First-principles data

Q: What does r²SCAN+rVV10, against HSE06's band edges give for Bi on S's site in MgCd3S4 (space group P-43m)?
A: The donor ionization energy ΔE_D from the conduction band edge is 1.48 eV, the E_A − E_V is 1.80 eV, the distance of the deepest charge transition level from the closer band edge is 1.21 eV, the defect-related photoluminescence (PL) peak energy is 1.42 eV and the classical capture barrier is 1.31 eV.

Q: What does DFT (r2SCAN) give for tetragonal Zn₄PdRh₂ (space group I4/mmm, No. 139)?
A: The elastic constant C11 is 218 GPa, the elastic constant C12 is 122 GPa, the elastic constant C13 is 121 GPa, the elastic constant C33 is 225 GPa, the elastic constant C44 is 90.6 GPa and the elastic constant C66 is 90.8 GPa.

Q: What does hybrid DFT (HSE06) give for the (110) facet of cubic Al₂FeMn (space group Fm3̄m, No. 225) (film thickness 4.1 Å) (remark: doubtful: it includes the strain energy of another functional's geometry)?
A: The specific surface energy is 1.02 J m⁻².

Task: estimate the DFT (r2SCAN) result for trigonal BaNaAsO₄ (space group P3m1, No. 156).
Answer: distance between the nearest arsenic and oxygen atoms 1.67 Å, distance between the nearest sodium and oxygen atoms 2.21 Å and distance between the nearest barium and oxygen atoms 2.53 Å

Task: estimate the DFT (r2SCAN) result for hexagonal AuCaAs (space group P6₃/mmc, No. 194).
Answer: net magnetic moment μ 0.00 μB per atom

Q: What does DFT (r2SCAN) give for a Hf_Ti center in tetragonal Pd₂Ti (space group I4/mmm, No. 139) (1 in every 9 substituted)?
A: The lattice constant a is 3.270 Å, the lattice parameter c is 8.674 Å, the average of the 14 shortest interatomic distances from the doping site is 2.916 Å and the ΔV/V (per-atom volumes) is 1.159 %.

Task: estimate the hybrid DFT (HSE06) result for monoclinic AlSrSiN₃ (space group P2₁, No. 4).
Answer: theoretical smallest valence-to-conduction band separation at the same k-point 4.75 eV and theoretical band-gap energy (incl. SOC) 4.60 eV

Q: What does DFT (r2SCAN) give for tetragonal SnSrRb₂O₄ (space group I4̄, No. 82)?
A: The electron effective mass is 0.44 mₑ.

Q: What does DFT (r2SCAN) give for cubic SnRhV₆ (space group Pm3̄, No. 200)?
A: The smallest vanadium–vanadium separation d_min is 2.32 Å, the distance between the nearest vanadium and rhodium atoms is 2.69 Å and the distance between the nearest vanadium and tin atoms is 2.74 Å.

Task: estimate the DFT (r2SCAN) result for Sn in dilute solid solution in cubic AlAg₂Sc (space group Fm3̄m, No. 225) (remark: it replaces Al; with a chemical potential of -0.43 eV for the replaced atom).
Answer: solution energy referenced to the solute's elemental chemical potential -0.44 eV

Task: estimate the DFT (r2SCAN) result for orthorhombic Ga₄IrFeY₂ (space group Amm2, No. 38).
Answer: density of states at the Fermi energy including spin-orbit interaction 0.50 per eV per atom

Q: What does hybrid DFT (HSE06) give for orthorhombic SnGaZnAs₃ (space group C222₁, No. 20)?
A: The net magnetic moment μ is 0.00 μB per atom.

Task: estimate the DFT (r2SCAN) result for cubic Ag₃Pd (space group Pm3̄m, No. 221).
Answer: electronic density of states at the Fermi level N(E_F) 0.29 per eV per atom

Task: estimate the DFT (r2SCAN) result for cubic K₄O₁₂Br (space group Im3̄, No. 204).
Answer: smallest oxygen–oxygen separation d_min 1.26 Å, distance between the nearest potassium and oxygen atoms 2.78 Å and distance between the nearest potassium and bromine atoms 3.64 Å

Q: What does r²SCAN+rVV10 give for triclinic PaRbI₂Br₈ (space group P1̄, No. 2)?
A: The energy above the convex hull is 29 meV per atom, the cohesion energy is 3.02 eV/atom, the volumetric mass density is 4.49 g/cm3 and the spin-orbit-corrected formation energy per atom is -1.153 eV/atom.

Task: estimate the r²SCAN shifted to the HSE06 gap result for orthorhombic TcCa₂LiN₄ (space group Pmn2₁, No. 31).
Answer: refractive index along the a axis at 589 nm 2.56, b-axis refractive index at 589 nm 2.52 and refractive index n in the crystallographic c direction at λ = 589 nm 2.45

Task: estimate the DFT (PBEsol) result for Zr2Ir3Cd2 (space group R-3m).
Answer: lowest zone-center optical phonon frequency (negative if imaginary) 70.52 cm-1

Q: What does HISS give for rhombohedral ordered Cd₀.₄Hg₀.₂Mg₀.₄S (space group R3m, No. 160)?
A: The theoretical E_gap is 2.37 eV.

Task: estimate the DFT (r2SCAN) result for zinc-blende aluminum nitride (temperature: 300, grain: 20).
Answer: c-axis phonon thermal conductivity κ_ph at T = 300 K (Boltzmann transport equation, r²SCAN meta-GGA) 312.65 W/m-K
Experiment gives AlN (P63mc) a thermal conductivity of 2.5 W/(cm K), or 250 W/(m K) (single crystal, 300 K, grown by sublimation).

Task: estimate the r²SCAN with HSE06 band edges result for MoSi2 on AlGaSb2(001) (remark: this method failed a lab check: a barrier's change between two contacts on one III–V crystal; this method failed a lab check: a barrier's change between two nitrides or other such compounds on Si or Ge).
Answer: n-type SBH 0.56 eV

Task: estimate the DFT (r2SCAN) result for hexagonal Rh₆HfAs₄ (space group P6̄m2, No. 187).
Answer: distance between the nearest rhodium and arsenic atoms 2.36 Å and distance between the nearest hafnium and rhodium atoms 2.97 Å

Task: estimate the r²SCAN+rVV10 with HSE06 band edges result for a Fe_Mg center in rhombohedral ordered Mg₀.₅Zn₀.₅Se (space group R3m, No. 160).
Answer: PL FWHM (300 K, electron capture, initial charge +1) 0.28 eV

Task: estimate the r²SCAN+rVV10 result for monoclinic Ba₃SiBr₂ (space group C2/m, No. 12).
Answer: m*_DOS (electrons) 0.98 mₑ, N_c at 300 K 2.4e+19 cm⁻³, splitting between the lowest and second-lowest conduction bands 0.33 eV, hole effective mass 2.2 mₑ, hole DOS mass m_dh 3.4 mₑ and effective DOS N_v (T = 300 K) 1.6e+20 cm⁻³

Task: estimate the r²SCAN+rVV10 result for rhombohedral In₄CuBiSe₈ (space group R3m, No. 160).
Answer: reflectivity (450 nm) 36 %, reflectivity (550 nm) 34 %, reflectivity (633 nm) 34 % and reflectivity (650 nm) 34 %

Q: What does hybrid DFT (HSE06) give for MgIrGa (space group I4mm) (remark: doubtful: differences from other cells or methods may come from unequal k-meshes, smearings or other settings)?
A: The lowest zone-center optical phonon frequency (negative if imaginary) is 172.5 cm-1.

Task: estimate the DFT (r2SCAN) result for orthorhombic Ga₅Au₂Ca (space group Immm, No. 71).
Answer: reflectivity (450 nm) 67 %, reflectivity (550 nm) 69 %, reflectivity (633 nm) 69 % and reflectivity (650 nm) 69 %

Task: estimate the DFT (r2SCAN) result for hexagonal Ir₃HoB₂ (space group P6/mmm, No. 191).
Answer: B_0 267 GPa

Q: What does r²SCAN+rVV10 give for monoclinic ordered SnBr₀.₅Cl₁.₅ (space group C2/m, No. 12)?
A: The mean Sn Bader volume is 25.3 Å³, the mean Br Bader volume is 37.7 Å³ and the mean Cl Bader volume is 30.4 Å³.

Q: What does hybrid DFT (HSE06) give for the (Si_Ga + Sn_Ga) complex in beta-gallium oxide (space group C2/m, No. 12)?
A: The binding energy for Fermi level at the host's own trapped hole's level (isolated defects minus complex) is -0.30 eV, the binding energy for Fermi level in the middle of the gap (isolated defects minus complex) is -0.30 eV, the binding energy for Fermi level at the conduction band minimum (isolated defects minus complex) is -0.30 eV and the binding energy for neutral pair from neutral constituents (isolated defects minus complex) is -0.30 eV.

Task: estimate the r²SCAN+D4 result for monoclinic zirconium triselenide (space group P2₁/m, No. 11).
Answer: shear modulus of elasticity 20 GPa and modulus of elasticity in tension 51 GPa

Q: What does hybrid DFT (HSE06) give for a F_Se center in monoclinic SnHgCu₂SeS₃ (space group Cm, No. 8)?
A: The (1+/0) charge transition level above the VBM is 0.62 eV and the (1+/0) charge transition level below the CBM is 0.00 eV.

Task: estimate the PBEsol+U result for hexagonal Ga₂Ni₄GdLa (space group P6̄m2, No. 187).
Answer: net magnetic moment μ 0.90 μB per atom